DFT results

When Ba2MgAl7 [P-4m2] is calculated with r²SCAN, the electronic DOS at the Fermi energy is 0.23 per eV per atom.
When La2Ni3Al9 [C2/c] is calculated with r²SCAN, the electronic DOS at the Fermi energy is 0.41 per eV per atom.
When BaNi2In [Pmma] is calculated with r²SCAN, the electronic DOS at the Fermi energy is 0.77 per eV per atom.
We ran r²SCAN on Ba2Mg6Al [C2/m] and found that its electronic DOS at the Fermi energy is 0.58 per eV per atom.